Calculations on KScTe₂ (R3̄m) with the relaxation of a second structure type (r²SCAN) yield a DFT bandgap difference (chalcopyrite minus original structure) of 1.25 eV and a volume difference of the chalcopyrite polymorph relative to the original structure of 26.5 %.